r2SCAN gives B$_{9}$C$_{3}$N$_{8}$ (Pm) a cell volume (Z = 1) of 187.4 Å³. PET-OMat-S (machine-learned potential) gives HfSnO$_{4}$ (P$\bar{4}$m2) a cell volume of 69.93 Å³ and a number of formula units Z of 1. SCAN+rVV10 gives HfSeTe (P3m1) a cell volume of 83.38 Å³ and a number of formula units Z of 1. PET-MAD-S 1.6 (machine-learned potential) gives Li$_{2}$MgSnGe$_{2}$ (R3m) a cell volume (hexagonal axes, Z = 3) of 379.7 Å³. r2SCAN+rVV10 predicts that Ba$_{3}$Pd$_{2}$Te (Cmmm) has a cell volume of 436.0 Å³ and a number of atoms in the cell of 12. r2SCAN predicts that Y3ZrCr6Mn2Al6C6 (Cm) has a cell volume of 651.8 Å³ and a number of formula units Z of 2. r2SCAN gives AgY (Pm-3m) a cell volume of 47.74 Å³, a number of atoms in the cell of 2 and a volume per atom of 23.87 Å³. MACE-MPA-0 (machine-learned potential) gives HfPdFeGa (F$\bar{4}$3m) (remark: not the ground state) a cell volume (16 atoms) of 240.9 Å³. PET-OMat-S (machine-learned potential) gives SrMgMnPt$_{2}$ (I$\bar{4}$m2) (remark: not the ground state) a cell volume (10 atoms) of 211.0 Å³ and a volume per atom of 21.10 Å³. r2SCAN predicts that YAu3In (Pmmn) has a cell volume (Z = 2) of 210.6 Å³. SevenNet-0 (machine-learned potential) predicts that Sr2AlO4 (I4/mmm) has a cell volume (14 atoms) of 185.8 Å³. PET-OMat-S (machine-learned potential) predicts that HfZr$_{3}$O$_{8}$ (R$\bar{3}$m) has a cell volume (hexagonal axes) of 399.4 Å³ and a number of formula units Z of 3. PET-OMat-S (machine-learned potential) predicts that Cr$_{4}$ZrVC$_{4}$ (C2/m) has a cell volume (Z = 2) of 210.3 Å³. PBEsol predicts that NiAs-type chromium(II) telluride has a cell volume of 83.77 Å³ and a number of atoms in the cell of 4. r2SCAN gives BaAlSi$_{3}$ (I4mm) a cell volume of 214.6 Å³ and a number of atoms in the cell of 10. r2SCAN+rVV10 gives SiAsSe$_{3}$ (R$\bar{3}$) a cell volume (hexagonal axes, Z = 6) of 775.2 Å³.